According to DFT (r2SCAN), Ag2Ga6Al (space group P-6m2, hexagonal) has a width of the hyperbolic region of 0.00 eV and an absorptive part ε2 of the interband dielectric function averaged from 800 to 2500 nm of 96.
At the hybrid DFT (HSE06) level, the (010) surface of Ca3CuIrO6 (space group C2/c) (ending in Ca2O2 over Ca, from the bulk band edges) shows a surface electron affinity χ of 2.25 eV.
At the hybrid DFT (HSE06) level, Y4PSb3 (space group Cmmm, orthorhombic) (remark: doubtful: it includes the strain energy of another functional's geometry) shows an enthalpy of formation of -1.47 eV/atom.
According to r²SCAN+rVV10, the Ta (111)/cubic HfO2 (111) interface (remark: this method failed a lab check: work of separation) has an ideal work of separation of 2.06 J/m².
According to r²SCAN+rVV10, Mn2PtS6 (space group C2/m, monoclinic) has an EFG tensor eigenvalue Vzz for Mn of 0.60 ×10²¹ V/m², an asymmetry parameter of the electric field gradient at Mn of 0.17, a Mn quadrupolar coupling magnitude of 4.79 MHz and a highest zero-field quadrupole resonance frequency of the Mn nuclei of 1.43 MHz.
According to DFT (r2SCAN), YScCu2Ge2 (space group P-3m1, trigonal) has an unscreened Drude ħω_p of 3.01 eV, a minimum unscreened plasma energy over polarizations of 2.01 eV, a lowest plasmon energy of 15.15 eV, a localized surface plasmon resonance quality factor −ε1/ε2 at 633 nm of 0.09, a solar absorptance of an opaque sample of 48 % and a visible light transmission (VLT) through a 10 nm film of 31 %.
At the DFT (r2SCAN) level, NiZnSi (space group Pmmm, orthorhombic) (with the lattice vectors of NiZnGa) shows a DOS within ~0.2 eV of EF of 0.441 states/eV per atom, a Fermi-surface average of vF of 6.279 10⁵ m/s and a highest spin moment of any atom of 0.000 Bohr magnetons.
At the r²SCAN+U level, Li5Ni3Sn2O10 (space group P-1, triclinic) shows a 300 K effective density of valence-band states NV of 1.9e+20 per cm³, a separation of the two highest valence bands in the VBM spin channel of 0.11 eV and an energy offset to the valence-band maximum of the other spin channel of 0.62 eV.